Computed values

Crystal	Method	Remark	Computed forbidden gap width of the dielectric [eV]
amorphous La0.9Sc0.1O1.09N0.27 on 4H-SiC	dielectric-dependent PBE0	a learned potential made the glass	3.479
amorphous Sc0.8Ca0.2O1.4/In2AsP interface	dielectric-dependent PBE0	a learned potential made the glass; this method failed its lab check	5.871
amorphous Nb0.8Hf0.2O2.06N0.23/GaN interface	dielectric-dependent PBE0	a learned potential made the glass	4.285
amorphous Zr0.3Si0.7O2/1L-MoS2 interface	dielectric-dependent PBE0	a learned potential made the glass; this method failed its lab check	8.191
amorphous Ga0.7La0.3O1.5/4H-SiC interface	dielectric-dependent PBE0	a learned potential made the glass	5.065
amorphous Tb0.8Sr0.2O1.4/4H-SiC interface	dielectric-dependent PBE0	a learned potential made the glass; 4f levels left out	5.173
amorphous Ge0.1Si0.9O2/GaN interface	dielectric-dependent PBE0	a learned potential made the glass	9.24
amorphous Mg0.7Zr0.3O1.3/4H-SiC interface	dielectric-dependent PBE0	a learned potential made the glass	5.959
amorphous Hf0.6Sr0.4O1.6/4H-SiC interface	dielectric-dependent PBE0	a learned potential made the glass	5.918